Computed values

CeHBr₂ (No. 194) was studied in r²SCAN+rVV10, where its unit-cell volume equals 196.6 Å³, its number of formula units Z equals 2 and its volume per atom equals 24.57 Å³.
GaTeI (No. 31) was studied in r²SCAN+rVV10, where its cell volume V equals 209.0 Å³ and its number of formula units Z equals 2.
Be₄HfScC₄ (No. 164) was studied in r²SCAN+rVV10, where its conventional cell volume equals 91.30 Å³, its number of atoms in the cell equals 10 and its volume per atom equals 9.130 Å³.
Within DFT (r2SCAN), HgCdC₄N₄Se₄ (No. 82) is found to have a unit-cell volume of 642.9 Å³, a number of formula units Z of 2 and a volume per atom of 22.96 Å³.
TiAg2Al (P4/mmm) was studied in MACE-MPA-0 (machine-learned potential), where its volume of the unit cell (Z = 1) equals 67.03 Å³ and its volume per atom equals 16.76 Å³.
GaBP₂ (No. 187) was studied in DFT (LDA), where its unit-cell volume equals 79.74 Å³, its number of formula units Z equals 1 and its volume per atom equals 19.93 Å³.
Within DFT (r2SCAN), Ca₂GeO₄ (No. 40) is found to have a conventional cell volume (28 atoms) of 373.4 Å³ and a volume per atom of 13.33 Å³.
Ge₅Si (No. 119) was studied in vdW-DF-cx, where its volume of the conventional unit cell equals 278.2 Å³ and its number of formula units Z equals 2.
Within DFT (r2SCAN), VTaTiB₆ (No. 187) is found to have a cell volume V of 76.41 Å³, a number of formula units Z of 1 and a volume per atom of 8.490 Å³.
Within r²SCAN+rVV10, ZrSnPb₂O₆ (No. 225) is found to have a cell volume (40 atoms) of 553.0 Å³.
Within r²SCAN+rVV10, SnMg₂O₄ (No. 65) is found to have a volume of the unit cell (Z = 2) of 160.3 Å³.
Within r²SCAN+rVV10, ScTh₃ (No. 221) is found to have a cell volume V of 121.6 Å³ and a number of atoms in the cell of 4.
Within DFT (r2SCAN), HfIn₇Ge₇BO₂₈ (No. 1) is found to have a cell volume V of 552.2 Å³, a number of atoms in the cell of 44 and a volume per atom of 12.55 Å³.
CuGa2O2(AsO4) (C2/c) was studied in hybrid DFT (HSE06), where its cell volume (Z = 4) equals 788.8 Å³ and its volume per atom equals 19.72 Å³.
LaCo2Pt2Si (Cmmm) was studied in DFT-PBEsol, where its volume of the unit cell equals 187.3 Å³ and its number of atoms in the cell equals 12.
Within rev-vdW-DF2, InAuClBr (No. 38) is found to have a cell volume (Z = 2) of 200.0 Å³.
Ir4Zn3Sn (I4/mmm) was studied in r²SCAN+rVV10, where its cell volume (16 atoms) equals 227.2 Å³ and its volume per atom equals 14.20 Å³.
Within DFT (r2SCAN), ZrGaSc₂MgN₅ (No. 156) is found to have a volume of the conventional unit cell (10 atoms) of 115.5 Å³.
Co₃Y₂Ge (No. 166) was studied in DFT (r2SCAN), where its unit cell volume (hexagonal axes) equals 298.4 Å³ and its number of atoms in the cell equals 18.
Li3La3Si4 (Amm2) was studied in DFT-PBEsol, where its volume of the conventional unit cell (Z = 2) equals 441.7 Å³.
Within DFT (r2SCAN), Tl₂FeLa₆ (No. 12) is found to have a unit cell volume of 570.2 Å³, a number of formula units Z of 2 and a volume per atom of 31.68 Å³.
Within DFT-PBEsol, InTl₂K₃O₆ (No. 12) is found to have a conventional cell volume of 364.3 Å³ and a number of atoms in the cell of 24.
Within DFT-PBEsol, HfTi₃C₂N₂ (No. 65) is found to have a unit cell volume of 163.1 Å³, a number of atoms in the cell of 16 and a volume per atom of 10.19 Å³.
InAgTi2O6 (I-42m) was studied in MACE-MPA-0+D3(BJ) (machine-learned potential), where its conventional cell volume (Z = 2) equals 223.9 Å³.
Within rev-vdW-DF2, hexagonal GeSb2Te4 (R-3m) is found to have a unit cell volume (hexagonal axes) of 629.8 Å³ and a number of formula units Z of 3.
PbSn₂Si₅ (No. 35) was studied in DFT-PBEsol, where its unit-cell volume (16 atoms) equals 405.8 Å³.
RhSbTe (No. 198) was studied in DFT (r2SCAN), where its unit cell volume (12 atoms) equals 268.2 Å³.
AgPd (No. 227) was studied in DFT-PBEsol, where its unit-cell volume equals 494.8 Å³ and its number of formula units Z equals 16.
Mg2AsP7 (P1) was studied in DFT (r2SCAN), where its volume of the unit cell equals 200.9 Å³, its number of formula units Z equals 1 and its volume per atom equals 20.09 Å³.
Within PET-MAD-S 1.6 (machine-learned potential), AgMg2Ga (R3m) is found to have a unit cell volume (hexagonal axes) of 225.7 Å³, a number of atoms in the cell of 12 and a volume per atom of 18.81 Å³.
Within r²SCAN+rVV10, Sb₂P₃Te₉ (No. 14) is found to have a unit cell volume (Z = 4) of 1813 Å³.
Ta6FeIr (Pm-3) was studied in DFT (r2SCAN), where its volume of the unit cell (8 atoms) equals 133.8 Å³ and its volume per atom equals 16.73 Å³.